According to HSE06, AcCuTe2 [#14] has a calculated E_g of 1.42 eV.
At the r²SCAN+rVV10 with HSE06 band edges level, Pm on Cd's site in CdAlSbTe [R3m] (in the growth that favours it most) (remark: further charges may be stable) shows a formation energy at the VBM for charge state +1 of 1.05 eV, a formation energy at the VBM for charge state 0 of 2.68 eV, a formation energy at the VBM for charge state -1 of 4.28 eV, a formation energy at the VBM for charge state -2 of 6.63 eV and a formation energy at the VBM for charge state -3 of 8.54 eV.
According to HSE12s, MgZn4Se3Te2 [#8] (+2% biaxial strain in the (001) plane, other dimensions held) has a calculated E_g of 2.19 eV.
At the WC level, the (311) facet of Ir2Si [#225] (11.8 Å film) shows an E_vac − E_F of 4.97 eV.
At the r2SCAN level, LaNiIr [#74] shows an iridium 5d occupation number per atom of 8.0 and a normalized first moment of the occupied Ir 5d projected density of states about E_F of -2.80 eV.
According to HSE06, BaSO4 (barium sulfate) [#63] has a calculated direct gap E_g,dir of 7.560 eV.
According to r2SCAN, Sn2Hg2S3Te [#160] has a harmonic mean of the directional hole effective masses of 0.238 mₑ.
At the r²SCAN+rVV10 level, Ag3BrCl2 [Cc] shows a silver 4d occupation number per atom of 9.9, a normalized first moment of the occupied Ag 4d projected density of states about the VBM of -2.36 eV, a bromine 4p occupation number per atom of 5.5, a normalized first moment of the occupied Br 4p projected density of states about the VBM of -2.69 eV, a chlorine 3p occupation number per atom of 5.6 and a normalized first moment of the occupied Cl 3p projected density of states about the VBM of -3.00 eV.